formula, space group, functional, result
PbGe11, "P3m1, No. 156", PET-MAD-S 1.6 (machine-learned potential), volume of the conventional unit cell (Z = 1) 294.4 Å³
RhNiP, "P4/nmm, No. 129", r2SCAN meta-GGA, volume of the conventional unit cell 71.11 Å³; number of formula units Z 2; volume per atom 11.85 Å³
CoFe, "Pm-3m, No. 221", WC, volume of the conventional unit cell (2 atoms) 22.07 Å³
Ti3S5, "C2/c, No. 15", GFN1-xTB (tight binding), volume of the conventional unit cell 573.4 Å³; number of atoms in the cell 32; volume per atom 17.92 Å³
Ta2Ti3Mn, "R-3m, No. 166", r²SCAN+rVV10, "volume of the conventional unit cell (hexagonal axes, Z = 3) 285.0 Å³"
BaSbO3, "R-3, No. 148", r2SCAN meta-GGA, "volume of the conventional unit cell (hexagonal axes, Z = 6) 457.8 Å³"
Ru2PtGa3, "Cmmm, No. 65", r2SCAN meta-GGA, volume of the conventional unit cell (12 atoms) 165.9 Å³
Sn5Te6, "C2/m, No. 12", r²SCAN+rVV10, volume of the conventional unit cell 707.1 Å³; number of formula units Z 2
Ti2FeCo2Sb3, "Cm, No. 8", r2SCAN meta-GGA, volume of the conventional unit cell (Z = 2) 285.8 Å³
Zr6FeSe2, "P-62m, No. 189", r2SCAN meta-GGA, volume of the conventional unit cell (Z = 1) 175.3 Å³
InBAs2, "R3, No. 146", PBE+D3(BJ), volume of the conventional unit cell (hexagonal axes) 790.9 Å³; number of atoms in the cell 36; volume per atom 21.97 Å³
Bi2ZnO6, "P42/mnm, No. 136", r2SCAN meta-GGA, volume of the conventional unit cell (Z = 2) 230.4 Å³; volume per atom 12.80 Å³
zinc-blende cadmium telluride, -, SevenNet-l3i5 (machine-learned potential), volume of the conventional unit cell 290.9 Å³; number of formula units Z 4
Tm6Ni2Pb, Immm, r2SCAN meta-GGA, volume of the conventional unit cell 875.2 Å³; number of formula units Z 4
PdPt3Zn4, I4/mmm, r2SCAN meta-GGA, volume of the conventional unit cell 225.4 Å³; number of atoms in the cell 16; volume per atom 14.09 Å³
GaSn2As, "I-42d, No. 122", r²SCAN+rVV10, volume of the conventional unit cell (Z = 4) 459.7 Å³